Simulation summary

* trigonal Zn2SCl2 (space group P-3m1, trigonal): rVV10 formation energy -1.00 eV/atom
* chalcopyrite CdGeP2 (space group I-42d), (001) surface, ending in half a plane of P over CdGe: DFT-r2SCAN empty surface states below conduction bottom 0.31 eV, tensile surface stress averaged over directions 1.3 N/m
* monoclinic Cs4CuP2Cl12 (space group C2/m, monoclinic): DFT-HSE06 sizes of the largest moments within atomic spheres (Cu) 0.62 μB
* SrNiPdIn5 (space group Imm2): DFT-r2SCAN electrons per atom (filled shells, In 5p) 2.2, band centre from the Fermi level (filled shells, In 5p) -3.11 eV
* tetragonal TaNb2N3 (space group P4/mmm, tetragonal): WC calculated band gap 0.00 eV
* monoclinic Ag(BF4)2 (space group C2/m, monoclinic): r²SCAN+rVV10 magnetisation 0.095 T
* ReBO4 (space group I41/amd): DFT-HSE06 calculated band gap 0.96 eV
* hexagonal ZrPtIn (space group P63/mmc, hexagonal): DFT (LDA) density of states within about 0.2 eV of the Fermi level 0.468 states/eV per atom
* Zr5Sn3B (space group P63/mcm), (0001) surface, ending in Zr (out of Zr2B) over Zr3Sn3: DFT-r2SCAN work function 3.29 eV
* Cs3Ge2Br3Cl4 (space group Imm2): r²SCAN+rVV10 mean Bader charge (Cs) 0.87 e, mean Bader charge (Ge) 1.08 e, mean Bader charge (Br) -0.64 e, mean Bader charge (Cl) -0.72 e
* ZrNiAs (space group P63/mmc): DFT-r2SCAN interband ε2 (3 eV) 15, interband ε2 (5 eV) 12
* film of TiC(100) on ZrSiO4(110): r²SCAN+rVV10 (remark: this method failed a lab check: work of separation) work of separation 0.921 J/m²